Calculated properties

1. CaPd₄Al (P4/mmm, tetragonal): r2SCAN, harmonic, at constant volume harmonic phonon specific heat Cph at 298 K using the r2SCAN functional 141.0 J/(mol K)
2. ZrCuZn₂ (F4̄3m, cubic): r2SCAN meta-GGA distance to the convex hull 54 meV atom⁻¹, E_coh per atom 3.37 eV atom⁻¹, total DOS at the Fermi energy 0.32 per eV per atom, γ_band 3.04 mJ/(mol K²), ρ 7.80 g/cc
3. CoAu₂CuIn₂ (P3m1, trigonal): PBEsol+DMFT electronic specific-heat coefficient γ 15.948 mJ/(mol K²)
4. Hf₃Ni₂PtZn₃ (P6̄2m, hexagonal): r2SCAN meta-GGA distance to the convex hull 33 meV atom⁻¹, E_coh per atom 4.84 eV atom⁻¹, total DOS at the Fermi energy 0.57 per eV per atom, γ_band 12.06 mJ/(mol K²), ρ 12.24 g/cc, formation energy E_f calculated with spin–orbit coupling (SOC) -0.562 eV atom⁻¹
5. Mg3MnTa3N8 (R-3m): r2SCAN meta-GGA distance to the convex hull 83 meV atom⁻¹, E_coh per atom 5.83 eV atom⁻¹, total DOS at the Fermi energy 0.16 per eV per atom, γ_band 5.7 mJ/(mol K²), ρ 8.08 g/cc, formation energy E_f calculated with spin–orbit coupling (SOC) -1.126 eV atom⁻¹
6. BaY₂Zn₆ (P6/mmm, hexagonal): r2SCAN meta-GGA distance to the convex hull 104 meV atom⁻¹, E_coh per atom 2.41 eV atom⁻¹, total DOS at the Fermi energy 0.57 per eV per atom, γ_band 12.06 mJ/(mol K²), ρ 5.96 g/cc
7. Zr₂NiAs₂ (P6₃/mmc, hexagonal): r2SCAN meta-GGA isochoric heat capacity CV at T = 50 K 31.5 J/(mol K), isochoric heat capacity CV at T = 100 K 74.5 J/(mol K), isochoric heat capacity CV at T = 200 K 107.0 J/(mol K), isochoric heat capacity CV at T = 298 K 116.0 J/(mol K), isochoric heat capacity CV at T = 600 K 122.5 J/(mol K), isochoric heat capacity CV at T = 1000 K 124.0 J/(mol K)
8. Sr3Pd7Si2 (R-3m): r2SCAN meta-GGA distance to the convex hull 5 meV atom⁻¹, E_coh per atom 4.37 eV atom⁻¹, total DOS at the Fermi energy 0.39 per eV per atom, γ_band 11.0 mJ/(mol K²), ρ 7.62 g/cc
9. 36.1Al₂O₃·63.9HfO₂ glass: r2SCAN+rVV10 (remark: a learned potential made the glass) vibrational contribution to the entropy at 300 K 2.01 k_B per atom, zero-point energy 79.3 meV atom⁻¹
10. Cs₂AmNb₂O₇ (Cmcm, orthorhombic): r2SCAN meta-GGA distance to the convex hull 0.0 meV atom⁻¹, E_coh per atom 5.83 eV atom⁻¹, total DOS at the Fermi energy 0.25 per eV per atom, γ_band 7.2 mJ/(mol K²), ρ 6.89 g/cc, formation energy E_f calculated with spin–orbit coupling (SOC) -2.790 eV atom⁻¹
11. Hf₄PdAu (P4/mmm, tetragonal): r2SCAN meta-GGA distance to the convex hull 2 meV atom⁻¹, E_coh per atom 5.98 eV atom⁻¹, total DOS at the Fermi energy 0.63 per eV per atom, γ_band 8.88 mJ/(mol K²), ρ 14.23 g/cc, formation energy E_f calculated with spin–orbit coupling (SOC) -0.495 eV atom⁻¹
12. La2MgN (Imma): r2SCAN+rVV10 distance to the convex hull 115 meV atom⁻¹, E_coh per atom 4.53 eV atom⁻¹, total DOS at the Fermi energy 0.84 per eV per atom, γ_band 7.88 mJ/(mol K²), ρ 4.75 g/cc
13. Zr₂CuIn (I4/mmm, tetragonal): r2SCAN meta-GGA distance to the convex hull 68 meV atom⁻¹, E_coh per atom 4.70 eV atom⁻¹, total DOS at the Fermi energy 0.82 per eV per atom, γ_band 7.76 mJ/(mol K²), ρ 7.71 g/cc
14. Ba3ZnSb2O9 (P63/mmc): r2SCAN, harmonic first phonon band gap edge ratio from r2SCAN (upper/lower, 1 when there is no gap) 1.05, r2SCAN-calculated energy of zero-point motion 55.1 meV atom⁻¹, r2SCAN vibrational entropy at 298 K 376 J/(mol K)
15. Zn₂WO₄ (C2/c, monoclinic): r2SCAN+U vib. entropy (50 K) 18.2 J/(mol K), vib. entropy (100 K) 54.6 J/(mol K), vib. entropy (200 K) 119.0 J/(mol K), vib. entropy (298 K) 169.4 J/(mol K), vib. entropy (600 K) 275.1 J/(mol K), vib. entropy (1000 K) 360.5 J/(mol K)
16. Ge₄₀Sb₂₆Te₁₄Se₂₀ glass: r2SCAN+rVV10 (remark: a learned potential made the glass) vibrational contribution to the entropy at 300 K 5.14 k_B per atom, zero-point energy 23.8 meV atom⁻¹
17. SrFe₂Rh₃ (P6/mmm, hexagonal): r2SCAN meta-GGA distance to the convex hull 92 meV atom⁻¹, E_coh per atom 4.72 eV atom⁻¹, total DOS at the Fermi energy 0.61 per eV per atom, γ_band 8.70 mJ/(mol K²), ρ 8.15 g/cc
18. MnIn₂Se₂S₂ (C2, monoclinic): r2SCAN+rVV10 vib. entropy (50 K) 39.9 J/(mol K), vib. entropy (100 K) 97.3 J/(mol K), vib. entropy (200 K) 189.0 J/(mol K), vib. entropy (298 K) 252.0 J/(mol K), vib. entropy (600 K) 369.6 J/(mol K), vib. entropy (1000 K) 457.8 J/(mol K)
19. Ba₄InBi (C2/c, monoclinic): r2SCAN meta-GGA distance to the convex hull 58 meV atom⁻¹, E_coh per atom 2.82 eV atom⁻¹, total DOS at the Fermi energy 0.39 per eV per atom, γ_band 5.52 mJ/(mol K²), ρ 4.93 g/cc, formation energy E_f calculated with spin–orbit coupling (SOC) -0.674 eV atom⁻¹
20. Mo, +0.8% (110) biaxial strain: PBEsol+DMFT electronic specific-heat coefficient γ 1.526 mJ/(mol K²); vs observed: unstrained Mo (Im-3m): Sommerfeld coefficient 1.83 mJ/(mol K²) (natural isotopic composition)
21. Sc₂Pt₅Ga (Pbam, orthorhombic): r2SCAN meta-GGA distance to the convex hull 5 meV atom⁻¹, E_coh per atom 6.02 eV atom⁻¹, total DOS at the Fermi energy 0.51 per eV per atom, γ_band 9.68 mJ/(mol K²), ρ 14.89 g/cc, formation energy E_f calculated with spin–orbit coupling (SOC) -1.078 eV atom⁻¹
22. Cu₄Se₃ (I4₁/amd, tetragonal): PBEsol+DMFT electronic specific-heat coefficient γ 10.745 mJ/(mol K²)
23. MgSnSe2 (R-3m): r2SCAN meta-GGA lowest zone-center optical phonon frequency (negative if imaginary) 51.97 cm-1, mean linear thermal expansivity at 300 K 24.25 ppm/K, in-plane (⊥ c) coefficient of linear thermal expansion at 300 K 21.37 ppm/K, linear thermal expansion coefficient parallel to the c axis at 300 K 30.02 ppm/K, average Grüneisen parameter at 300 K 2.610, Cp at 300 K 102.16 J/(mol K)
24. AgAu₇Zn₂ (I4/mmm, tetragonal): r2SCAN meta-GGA distance to the convex hull 41 meV atom⁻¹, E_coh per atom 3.07 eV atom⁻¹, total DOS at the Fermi energy 0.26 per eV per atom, γ_band 6.1 mJ/(mol K²), ρ 14.84 g/cc, formation energy E_f calculated with spin–orbit coupling (SOC) -0.096 eV atom⁻¹